DFT results

With r²SCAN+SOC, we obtain for Al<sub>3</sub>CrTa<sub>2</sub> (space group R-3m, No. 166) a magnetic anisotropy constant of 0.90 MJ/m³ and a magnetic anisotropy energy of 0.52 meV per magnetic atom. With r²SCAN+rVV10, we obtain for the cubic MgAl<sub>2</sub>O<sub>4</sub> (100)/cubic SrTiO<sub>3</sub> (110) interface, fit 3 a shortest distance across of 1.75 Å.